DFT results

Q: What does DFT-PBE give for AgCuIn2 (P-3m1)?
A: The density of states within about 0.2 eV of the Fermi energy is 0.425 states/eV per atom and the mean Fermi speed is 10.44 10⁵ m/s.

Task: estimate the DFT-PBEsol result for a (11-20)-oriented ordered Ga<sub>0.4</sub>Al<sub>0.6</sub>As<sub>0.8</sub>Sb<sub>0.2</sub> surface (R3m, #160) (4.1 Å slab).
Answer: ⟨d<sub>NN</sub>⟩ 2.420 Å, slab thickness between the outermost nuclei 2.993 Å and minimum nearest-neighbour distance 2.389 Å

Q: What does r²SCAN+D4 give for AsTeI (P2<sub>1</sub>/m, #11)?
A: The ρ is 5.46 g/cm³ and the ΔE vs. competing phases is -30 meV/atom.

Q: What does DFT-r2SCAN give for AlB (P6<sub>3</sub>/mmc, #194)?
A: The energy width of the hyperbolic regime is 0.20 eV, the metric chroma (C*) is 4, the L* value is 90, the colour coordinate a* is 2, the colour coordinate b* is 4 and the lowest plasma energy ħω_p over all polarisations is 9.57 eV.